* SrAlSbTe [P3m1], temperature: 300: PET-OMAD, anharmonic (SCPH), on a structure that the potential relaxed and DFT didn't lowest static frequency in the superlattice at 300 K by SCPH in a learned potential 24 cm⁻¹, static frequency of the softest mode that doubles the cell at 300 K by SCPH in a learned potential 27 cm⁻¹, static frequency of the lowest optical mode at Γ, if it's polar, at 300 K by SCPH in a learned potential 52 cm⁻¹, anharmonicity σ at 300 K by SCPH in a learned potential 0.24, vibrational free energy at 300 K by SCPH in a learned potential -47.8 meV per atom, temperature from which it is stable by SCPH in a learned potential 0.0 K
* zinc-blende CdSe, (110) surface plane, 8.6 Å thick film: PBE0@PBE theoretical smallest direct gap 2.897 eV [observed: bulk CdSe (sphalerite, F-43m): band gap = 1.7 eV (300 K, direct)]
* NaAsS2 [C2/c]: r2SCAN, of the electrons alone refractive index 2.545
* RbMn2N2 [I4/mmm]: DFT-r2SCAN energy of formation -0.44 eV per atom